Calculated properties

DFT (r2SCAN) predicts that Ti4C2ON (R-3m) has a colour CIELAB (L*) of 59, a colour CIELAB (a*) of 12, a colour CIELAB (b*) of -3 and a colour CIELAB (C*) of 13.
DFT (r2SCAN) predicts that Ag2AuBi (P4/mmm) has a colour CIELAB (L*) of 85, a colour CIELAB (a*) of 0.00, a colour CIELAB (b*) of 6 and a colour CIELAB (C*) of 6.
DFT (r2SCAN) gives BaAu2Zn2 (P4/nmm) a colour CIELAB (L*) of 82, a colour CIELAB (a*) of 3, a colour CIELAB (b*) of -6 and a colour CIELAB (C*) of 7.
DFT (r2SCAN) gives HfTiFeIr (F-43m) a colour CIELAB (L*) of 78, a colour CIELAB (a*) of 1, a colour CIELAB (b*) of 3 and a colour CIELAB (C*) of 3.
DFT (r2SCAN) predicts that HoAu (Cmcm) has a colour CIELAB (L*) of 83, a colour CIELAB (a*) of 0.00, a colour CIELAB (b*) of 5 and a colour CIELAB (C*) of 5.
DFT (r2SCAN) predicts that LaNiRuAs2 (P4/nmm) has a colour CIELAB (L*) of 74, a colour CIELAB (a*) of 1, a colour CIELAB (b*) of -5 and a colour CIELAB (C*) of 5.
DFT (r2SCAN) gives Y3PdO (Cmcm) a colour CIELAB (L*) of 78, a colour CIELAB (a*) of -2, a colour CIELAB (b*) of 19 and a colour CIELAB (C*) of 20.
DFT (r2SCAN) predicts that LaY2Ag4Sn4 (Immm) has a colour CIELAB (L*) of 75, a colour CIELAB (a*) of 1, a colour CIELAB (b*) of -3 and a colour CIELAB (C*) of 3.
DFT (r2SCAN) gives Y2TiMnSi2 (P-4m2) a colour CIELAB (L*) of 73, a colour CIELAB (a*) of 0.00, a colour CIELAB (b*) of 1 and a colour CIELAB (C*) of 1.
DFT (r2SCAN) predicts that Ta3VMo4 (P4/mmm) has a colour CIELAB (L*) of 78, a colour CIELAB (a*) of 1, a colour CIELAB (b*) of -1 and a colour CIELAB (C*) of 1.
DFT (r2SCAN) predicts that La2Pd3AlGe4 (P-4m2) has a colour CIELAB (L*) of 75, a colour CIELAB (a*) of -4, a colour CIELAB (b*) of 0.00 and a colour CIELAB (C*) of 4.
DFT (r2SCAN) predicts that Sc6OsZn5 (Cmmm) has a colour CIELAB (L*) of 75, a colour CIELAB (a*) of -1, a colour CIELAB (b*) of -1 and a colour CIELAB (C*) of 2.
DFT (r2SCAN) predicts that Zr3Mn2Pd (P4/mmm) has a colour CIELAB (L*) of 78, a colour CIELAB (a*) of -3, a colour CIELAB (b*) of 9 and a colour CIELAB (C*) of 9.
DFT (r2SCAN) predicts that Sc3HfAl8 (R3m) has a colour CIELAB (L*) of 84, a colour CIELAB (a*) of -2, a colour CIELAB (b*) of 5 and a colour CIELAB (C*) of 5.
DFT (r2SCAN) predicts that Ti4PdAu (P4/mmm) has a colour CIELAB (L*) of 82, a colour CIELAB (a*) of -3, a colour CIELAB (b*) of 4 and a colour CIELAB (C*) of 4.
DFT (r2SCAN) gives Hf2Zr3Zn3 (Immm) a colour CIELAB (L*) of 79, a colour CIELAB (a*) of 0.00, a colour CIELAB (b*) of 1 and a colour CIELAB (C*) of 1.
DFT (r2SCAN) predicts that HfNb3C2As2 (P3m1) has a colour CIELAB (L*) of 77, a colour CIELAB (a*) of 3, a colour CIELAB (b*) of 5 and a colour CIELAB (C*) of 6.
DFT (r2SCAN) predicts that Sc2Pt4GaSi (Amm2) has a colour CIELAB (L*) of 75, a colour CIELAB (a*) of -1, a colour CIELAB (b*) of 1 and a colour CIELAB (C*) of 1.
DFT (r2SCAN) gives Mg14NiCu (Amm2) a colour CIELAB (L*) of 94, a colour CIELAB (a*) of 0.00, a colour CIELAB (b*) of 0.00 and a colour CIELAB (C*) of 1.
DFT (r2SCAN) gives Mg3Au2Zn (P4/mmm) a colour CIELAB (L*) of 95, a colour CIELAB (a*) of 0.00, a colour CIELAB (b*) of 1 and a colour CIELAB (C*) of 1.
DFT (r2SCAN) predicts that ZrPt9Ga2 (P4/mmm) has a colour CIELAB (L*) of 82, a colour CIELAB (a*) of -1, a colour CIELAB (b*) of -4 and a colour CIELAB (C*) of 4.
r2SCAN+rVV10 predicts that Sr2Pt2Bi (C2/c) has a colour CIELAB (L*) of 73, a colour CIELAB (a*) of 0.00, a colour CIELAB (b*) of 4 and a colour CIELAB (C*) of 4.
DFT (r2SCAN) gives Sr4Zn2GaSi5 (P-6m2) a colour CIELAB (L*) of 65, a colour CIELAB (a*) of 3, a colour CIELAB (b*) of -8 and a colour CIELAB (C*) of 8.
DFT (r2SCAN) predicts that HfZr3Bi2 (Cmmm) has a colour CIELAB (L*) of 77, a colour CIELAB (a*) of 1, a colour CIELAB (b*) of 5 and a colour CIELAB (C*) of 5.
DFT (r2SCAN) gives Zr2Fe3Si (P63/mmc) a colour CIELAB (L*) of 80, a colour CIELAB (a*) of 1, a colour CIELAB (b*) of 2 and a colour CIELAB (C*) of 3.
DFT (r2SCAN) predicts that Ru2PdZn9 (P4/mmm) has a colour CIELAB (L*) of 75, a colour CIELAB (a*) of 1, a colour CIELAB (b*) of 9 and a colour CIELAB (C*) of 9.
DFT (r2SCAN) gives Ir3In2S2 (R-3m) a colour CIELAB (L*) of 76, a colour CIELAB (a*) of -2, a colour CIELAB (b*) of 10 and a colour CIELAB (C*) of 11.
DFT (r2SCAN) gives Fe2CoSi (P4mm) a colour CIELAB (L*) of 79, a colour CIELAB (a*) of 1, a colour CIELAB (b*) of 1 and a colour CIELAB (C*) of 1.
DFT (r2SCAN) predicts that Sc4RhZn3 (Pmmm) has a colour CIELAB (L*) of 74, a colour CIELAB (a*) of 3, a colour CIELAB (b*) of 4 and a colour CIELAB (C*) of 5.
DFT (r2SCAN) gives Pt3Si (P4/mbm) a colour CIELAB (L*) of 79, a colour CIELAB (a*) of 1, a colour CIELAB (b*) of 4 and a colour CIELAB (C*) of 4.
DFT (r2SCAN) predicts that Mg3Cu4Al7 (C2/m) has a colour CIELAB (L*) of 88, a colour CIELAB (a*) of 1, a colour CIELAB (b*) of -2 and a colour CIELAB (C*) of 3.
r2SCAN+rVV10 gives Sr2CaRh (Cmcm) a colour CIELAB (L*) of 77, a colour CIELAB (a*) of 1, a colour CIELAB (b*) of 2 and a colour CIELAB (C*) of 3.